1. CeHf7O16 (space group P1): DFT-r2SCAN lattice thermal conductivity in r2SCAN at 300 K in the best direction 6.45 W/(m K)